Simulation summary

orthorhombic GaBNAs [Pmm2, no. 25]
functional: DFT (PBEsol)
cell volume (Z = 1): 53.10 Å³